First-principles data

compound; symmetry; functional; result
Y2TiInN; P4/mmm; r²SCAN; "magnitude of the N quadrupole coupling constant 1.17 MHz; highest nuclear quadrupole resonance frequency of nitrogen 0.878 MHz"
Cs2Au3Sb4; Fmmm; r²SCAN+rVV10; "magnitude of the Sb quadrupole coupling constant 188 MHz; highest nuclear quadrupole resonance frequency of antimony 55.1 MHz"